First-principles data

## ordered Sn0.3Ge0.7 (space group I-4m2)
GFN1-xTB (tight binding) results
average volume per atom: 26.8 Å3/atom

## ZrTi3Nb (space group C2/m)
r²SCAN results
average volume per atom: 18.7 Å3/atom